Calculated properties

optB88-vdW gives TaZn [P4/mmm, #123] (remark: doubtful) a Drude plasma energy (along c) of 3.619 eV.

PBEsol gives Zn3AgCu2 [P4/mmm] (remark: doubtful) a Drude plasma energy (along c) of 8.811 eV.